Within r2SCAN meta-GGA, Sc2Mn3Si5 (space group Ibam) is found to have a magnetisation μ0M of 0.052 T and a spin polarization P at the Fermi energy of 1 %.

Cl6 Ga2 In1 Np1 (space group R3, no. 146) was studied in r²SCAN+rVV10, where its local magnetic moment on Np equals 3.68 μB.

Within r²SCAN + SOC, Ga2 Mn1 S2 Se2 (space group C2, no. 5) is found to have a magnetocrystalline anisotropy constant of 0.021 MJ/m³ and a magneto-crystalline anisotropy energy E_MCA of 0.021 meV per magnetic atom.

Mg2 S1 Se3 Zn2 (space group R3m, no. 160) was studied in DFT (PBEsol), where its lowest zone-center optical phonon frequency (negative if imaginary) equals 38.28 1/cm.

Within r2SCAN meta-GGA, Ni1 Sb1 Zr2 (space group P21/m, no. 11) is found to have a principal EFG component Vzz at the Ni site of -3.04 ×10²¹ V/m², a Ni-site field-gradient asymmetry parameter of 0.04, a magnitude of the Ni quadrupole coupling constant of 11.9 MHz, a highest pure quadrupole resonance frequency of nickel of 5.96 MHz, a principal EFG component Vzz at the Sb site of -2.28 ×10²¹ V/m² and a Sb-site field-gradient asymmetry parameter of 0.85.

the cubic gallium antimonide (110)/pyrochlore calcium pyroniobate (110) interface was studied in r²SCAN+rVV10, where its interface separation energy equals 0.35 J/m², its shortest nearest-neighbor distance across the interface equals 1.94 Å and its interface dipole barrier equals 1.29 eV.

Mn1 Rh1 Sn1 (space group P63/mmc, no. 194) was studied in r2SCAN meta-GGA (remark: the magnetic order is undecided), where its site magnetic moment (max.) equals 4.04 μB, its magnetisation μ0M equals 0.96 T, its unsigned degree of spin polarisation at EF equals 3 % and its energy by which FM order is favored over the best competing order equals 1 meV per magnetic atom.

Hg2 Y1 (space group P6/mmm, no. 191) was studied in r2SCAN meta-GGA, where its L* value equals 76, its CIE 1976 a* coordinate equals 3, its b* value equals 6 and its CIELAB chroma equals 6.

CsLuPo2 (space group R-3m) was studied in r²SCAN+rVV10, where its cell volume per atom equals 40.1 A^3/atom.

Within r2SCAN meta-GGA, Pb1 Rh10 Sn1 (space group C2/m, no. 12) is found to have a lowest zone-center optical phonon frequency (negative if imaginary) of 73.53 1/cm.

Within r2SCAN meta-GGA, Ge3 Ir1 Sr3 (space group Cmcm, no. 63) is found to have a density of states at the Fermi level with spin-orbit coupling of 0.45 per eV per atom.

Within optB86b-vdW, a (010)-oriented surface of Ir1 Se1 Sn1 (space group P21/c, no. 14) (9.5 Å film) is found to have an E_vac − EF of 4.66 eV.

Hg1 Rb2 Sn1 Te4 (space group I-42m, no. 121) was studied in HSE06 hybrid DFT, where its calculated band-gap energy equals 0.87 eV.

C2 Ga2 Ta3 V1 (space group P3m1, no. 156) was studied in r2SCAN meta-GGA, where its average Bader volume of Ta equals 13.6 Å^3, its average Bader volume of V equals 9.7 Å^3, its average Bader volume of Ga equals 18.3 Å^3 and its average Bader volume of C equals 10.9 Å^3.

Within AM05, Ca1 Se1 Te1 Zn1 (space group R3m, no. 160) is found to have a cell volume per atom of 31.6 A^3/atom.

Within r2SCAN meta-GGA, Mn1 Si2 W4 (space group C2, no. 5) is found to have a cell volume per atom of 14.1 A^3/atom.

Within r²SCAN+rVV10, Rb2YPuTe4 (space group P2/m) is found to have a distance to the convex hull of 0.0 meV atom⁻¹, an atomization energy per atom of 4.02 eV atom⁻¹, a crystallographic density Dx of 5.59 g/cm^3 and a formation energy per atom including spin-orbit coupling of -1.539 eV atom⁻¹.

Within r2SCAN meta-GGA, Al1 Cr2 Mn1 V1 (space group R3m, no. 160) (temperature: 300) (remark: without scattering by spins) is found to have a phonon thermal conductivity κph in the direction where it is highest, from the Boltzmann equation with r2SCAN at 300 K of 44.84 W/(m K), a lattice contribution to the thermal conductivity at 300 K (directional average, single isotope per element, r2SCAN + BTE) of 46.47 W/(m K), an aa component of the lattice thermal conductivity tensor at 300 K (BTE with r2SCAN force constants) of 44.84 W/(m K), a r2SCAN lattice thermal conductivity κL in the b direction at 300 K from the phonon Boltzmann equation of 44.84 W/(m K) and a κL along c at 300 K (r2SCAN-BTE) of 41.20 W/(m K).

Within r²SCAN+rVV10, Be1 Cl6 Na2 Sn1 (space group R3, no. 146) is found to have an electron density-of-states effective mass of 4.5 m₀, a CB effective density of states at 300 K of 2.4e+20 per cm³, a splitting between the lowest and second-lowest conduction bands of 0.16 eV, an effective mass of holes of 6.9 m₀, a mdh* of 14 m₀ and a valence-band effective DOS at 300 K of 1.3e+21 per cm³.

Bi2 Cs1 Tl5 (space group Immm, no. 71) was studied in r²SCAN+rVV10, where its plasma energy equals 2.94 eV, its RMS Fermi velocity equals 5.50 ×10⁵ m/s, its electrical resistivity times electron MFP equals 33.1 ×10⁻¹⁶ Ω m², its smallest intraband plasma frequency equals 2.86 eV, its ωp,max equals 3.02 eV and its ρλ product along the best axis equals 31.3 ×10⁻¹⁶ Ω m².

Within r²SCAN+rVV10, Br4 Cl2 In2 Np1 (space group C2/m, no. 12) is found to have a valence-band effective DOS at 300 K of 6.3e+19 per cm³, a spacing between the uppermost valence band and the next one of like spin of 0.09 eV and an energy separation between the spin-up and spin-down valence-band maxima of 0.28 eV.

Within r²SCAN+rVV10, LiNbCl6 (lithium hexachloroniobate) (space group R-3, no. 148) is found to have a cell volume per atom of 22.9 A^3/atom.

Hole-type charge carriers in Cs3 F7 Ti1 (space group P4/mbm, no. 127) was studied in r²SCAN + SOC, where its (S²σ/τ)_max at T = 600 K equals 36 ×10¹⁰ W/(m K² s) and its (S²σ/τ)_max at T = 900 K equals 36 ×10¹⁰ W/(m K² s).

Within r2SCAN meta-GGA, Mg1 N1 Y1 Zr2 (space group P4/mmm, no. 123) is found to have an imaginary part of the interband dielectric function at 3 eV of 13 and an imaginary part of the interband dielectric function at 5 eV of 4.4.

Within r²SCAN+rVV10, a 2D form of Br2 S2 Zr1 is found to have a CBM depth below vacuum of 4.55 eV.

Cu1 Hf1 Zn2 (space group Cmcm, no. 63) was studied in r2SCAN meta-GGA, where its magnitude of the Cu quadrupole coupling constant equals 6.29 MHz, its highest pure quadrupole resonance frequency of copper equals 3.14 MHz, its principal EFG component Vzz at the Zn site equals 2.64 ×10²¹ V/m², its Zn-site field-gradient asymmetry parameter equals 0.29, its magnitude of the Zn quadrupole coupling constant equals 7.78 MHz and its highest pure quadrupole resonance frequency of zinc equals 2.30 MHz.

In1 N1 Zr2 (space group R3m, no. 160) was studied in MACE-MPA-0 (machine-learned potential), where its cell volume per atom equals 17.5 A^3/atom.

Hg4 Se2 Te3 Zn1 (space group C2/m, no. 12) was studied in DFT (PBEsol), where its average DOS within approximately ±0.2 eV of the Fermi level equals 0.479 states/eV per atom.

Mg2 Mn1 Se3 (space group Imm2, no. 44) was studied in r²SCAN+rVV10, where its net magnetic moment μ equals 0.00 μB per atom.

Within r2SCAN meta-GGA, La2CdAs4 (space group Pm) is found to have a formation enthalpy of -1.08 eV atom⁻¹.

Ag1 Ga1 S3 Zn1 (space group P21, no. 4) was studied in r²SCAN+rVV10, where its K0 equals 75 GPa.

Within r²SCAN+rVV10, Ra2Cd2P3 (space group C2/m) is found to have a distance to the convex hull of 3 meV atom⁻¹, an atomization energy per atom of 3.19 eV atom⁻¹, a crystallographic density Dx of 6.48 g/cm^3 and a formation energy per atom including spin-orbit coupling of -0.812 eV atom⁻¹.